Calculated properties

[r2SCAN] Ni1 Si1 Zn1 (space group P4/nmm): DOS at the Fermi level = 0.47 per eV per atom
[r2SCAN] In5 Ir1 Pd4 (space group P4/mmm): DOS at the Fermi level = 0.31 per eV per atom
[r2SCAN] SrIn (space group I4/mmm): DOS at the Fermi level = 0.47 per eV per atom
[r2SCAN] Au4 Ba3 Ga2 (space group C2/m): DOS at the Fermi level = 0.61 per eV per atom
[r2SCAN] Sc2CoRhGa4 (space group Amm2): DOS at the Fermi level = 0.56 per eV per atom
[r2SCAN] As3 Ca3 Pt2 (space group Cmcm): DOS at the Fermi level = 0.24 per eV per atom
[r2SCAN] C4 Co1 La3 (space group C2/m): DOS at the Fermi level = 0.19 per eV per atom
[r2SCAN] brezinaite (Cr3S4): DOS at the Fermi level = 0.19 per eV per atom
[r2SCAN+rVV10] Nb1 Ni2 Se3 (space group P2_1/m): DOS at the Fermi level = 0.59 per eV per atom
[r2SCAN] HfCo4Al (space group F-43m): DOS at the Fermi level = 1.07 per eV per atom